Computed values

## MgZn2Ga5 (Immm, No. 71)
r2SCAN results
reflectance (450 nm): 81 %
reflectance (550 nm): 82 %
reflectance (633 nm): 82 %
reflectance (650 nm): 81 %

## Mg8Ni2In (C2/m)
r2SCAN results
reflectance (450 nm): 76 %
reflectance (550 nm): 74 %
reflectance (633 nm): 75 %
reflectance (650 nm): 75 %